DFT results

Q: What does HSE06 hybrid DFT give for In2Mg5Pd [I4/mmm] (remark: doubtful: it includes the strain energy of another functional's geometry)?
A: The energy of mixing from Pd3In and Mg3In in the Pm-3m structure is -52.30 meV/atom.